Zn2Si2As3P (space group C2), O on As's site, site 2a at 0 0.27 0; HSE06 hybrid DFT; transition level above valence band (+1/-1): 1.25 eV; transition level below conduction band (+1/-1): 0.54 eV
hexagonal lanthanum oxide (space group P-3m1), N-for-O substitution; HSE06 hybrid DFT (remark: the host may rearrange around N_O(+7); N_O(+7) may not be converged; the host may rearrange around N_O(+5); N_O(+5) may not be converged); transition level above valence band (+7/+5): 0.60 eV; transition level below conduction band (+7/+5): 4.71 eV
YAP (yttrium orthoaluminate), Y on the Al site; r²SCAN with HSE06 band edges (remark: further charges may be stable); transition level above valence band (-2/-4): 7.05 eV; transition level below conduction band (-2/-4): 0.31 eV
SbAsSe3 (space group Pnma), Se vacancy, Wyck. 4c, x/a = 0.5, y/b = 0.25, z/c = 0.12; r²SCAN+rVV10 with HSE06 band edges; transition level above valence band (+2/-2): 0.66 eV; transition level below conduction band (+2/-2): 0.27 eV
double perovskite MoZnBa2O6, K-for-Ba substitution; DD-RSH-CAM; transition level above valence band (+1/0): 1.41 eV; transition level below conduction band (+1/0): 3.09 eV; transition level above valence band (0/-1): 1.68 eV; transition level below conduction band (0/-1): 2.83 eV
ordered Mg0.125Cd0.875O (space group P3m1), Mg self-interstitial; r²SCAN with HSE06 band edges (remark: further charges may be stable); transition level above valence band (+2/+1): 1.38 eV; transition level below conduction band (+2/+1): 0.08 eV; transition level above valence band (+1/0): 1.44 eV; transition level below conduction band (+1/0): 0.02 eV
zinc-blende AlAs (space group F-43m), O on As's site next to a vacancy of As; r2SCAN meta-GGA (remark: the host may rearrange around O_As–v_As(0); the host may rearrange around O_As–v_As(-1); O_As–v_As can rearrange into a lower defect); transition level above valence band (0/-1): 1.27 eV
ordered Hf0.5Zr0.5O2 (space group Pc), vacancy–Si complex (V_Zr–Si_Hf), compositionally ordered alloy; PBE0 (remark: Si_Hf–v_Zr(0) can rearrange into a lower defect; the host may rearrange around Si_Hf–v_Zr(0); the host may rearrange around Si_Hf–v_Zr(-1); Si_Hf–v_Zr can rearrange into a lower defect); transition level above valence band (0/-1): 1.74 eV